{"compound": "Fe14CoCd", "space_group": "Cmmm", "method": "PET-OMat-S (machine-learned potential)", "volume of the conventional unit cell [Å³]": 386.7, "number of atoms in the cell": 32}
{"compound": "In5N3As2", "space_group": "C2", "method": "r2SCAN meta-GGA", "volume of the conventional unit cell [Å³]": 396.4, "number of formula units Z": 2}
{"compound": "ZrAl3", "space_group": "R-3m", "method": "DFT-LDA", "volume of the conventional unit cell (hexagonal axes, Z = 3) [Å³]": 197.1, "volume per atom [Å³]": 16.43}
{"compound": "SrGa2", "space_group": "P6/mmm", "method": "r2SCAN meta-GGA", "volume of the conventional unit cell [Å³]": 77.51, "number of formula units Z": 1}
{"compound": "Mg2AgGe2", "space_group": "P4/mbm", "method": "r2SCAN meta-GGA", "volume of the conventional unit cell [Å³]": 191.2, "number of formula units Z": 2}
{"compound": "L21 TaCo2Al", "method": "DFT-LDA", "remark": "doubtful", "volume of the conventional unit cell [Å³]": 198.2, "number of formula units Z": 4}
{"compound": "Ba2GaSi", "space_group": "P2_1/m", "method": "r2SCAN meta-GGA", "volume of the conventional unit cell [Å³]": 270.2, "number of formula units Z": 2}
{"compound": "MgPbSSe", "space_group": "P2/m", "method": "DFT (PBEsol)", "volume of the conventional unit cell (8 atoms) [Å³]": 183.6}
{"compound": "D022 TaAl3", "space_group": "I4/mmm", "method": "PET-OMAD-S (machine-learned potential)", "volume of the conventional unit cell [Å³]": 124.6, "number of atoms in the cell": 8}
{"compound": "MoOBr2Cl2", "space_group": "P1", "method": "rVV10", "volume of the conventional unit cell (6 atoms) [Å³]": 146.4}
{"compound": "AgCuGa2Se4", "space_group": "I-4", "method": "r2SCAN+D3(BJ)", "volume of the conventional unit cell [Å³]": 366.8, "number of formula units Z": 2, "volume per atom [Å³]": 22.92}
{"compound": "Al6PAs5", "space_group": "P-4m2", "method": "PET-OMat-S (machine-learned potential)", "volume of the conventional unit cell [Å³]": 276.9, "number of formula units Z": 1}
{"compound": "Ag3TaTe4", "space_group": "P-43m", "method": "PET-OMat-S (machine-learned potential)", "volume of the conventional unit cell (8 atoms) [Å³]": 274.6}
{"compound": "Cs4Au2O", "space_group": "I4/mmm", "method": "r2SCAN meta-GGA", "volume of the conventional unit cell (14 atoms) [Å³]": 602.8}
{"compound": "Sc3Ge4", "space_group": "Cmcm", "method": "r2SCAN meta-GGA", "volume of the conventional unit cell [Å³]": 530.9, "number of atoms in the cell": 28}
{"compound": "BF2", "space_group": "P2_1/c", "method": "PET-OMat-S+D3(BJ) (machine-learned potential)", "volume of the conventional unit cell (Z = 4) [Å³]": 171.5}
{"compound": "TaN", "space_group": "Pm-3m", "method": "DFT-LDA", "volume of the conventional unit cell [Å³]": 73.42, "number of formula units Z": 3, "volume per atom [Å³]": 12.24}
{"compound": "La2MgGeO6", "space_group": "R-3", "method": "HSE06 hybrid DFT", "volume of the conventional unit cell (hexagonal axes) [Å³]": 350.4, "number of atoms in the cell": 30}
{"compound": "C10H5ClO3", "space_group": "P-1", "method": "r2SCAN+D3(BJ)", "volume of the conventional unit cell (Z = 2) [Å³]": 405.2}
{"compound": "Cr23C6-type Fe23B6", "space_group": "Fm-3m", "method": "r2SCAN meta-GGA", "volume of the conventional unit cell (116 atoms) [Å³]": 1204}
{"compound": "TaNbO5", "space_group": "Pmm2", "method": "DFT (PBE)", "volume of the conventional unit cell (14 atoms) [Å³]": 199.1}
{"compound": "ferroelectric LiNbO3", "space_group": "R3c", "method": "DFT (PBEsol)", "volume of the conventional unit cell (hexagonal axes, Z = 6) [Å³]": 315.2}
{"compound": "MoSSe", "space_group": "P-6m2", "method": "SevenNet-0+D3(BJ) (machine-learned potential)", "volume of the conventional unit cell (6 atoms) [Å³]": 111.6, "volume per atom [Å³]": 18.59}
{"compound": "Sc2InAl2N5", "space_group": "R-3m", "method": "DFT (PBEsol)", "volume of the conventional unit cell (hexagonal axes) [Å³]": 309.4, "number of formula units Z": 3}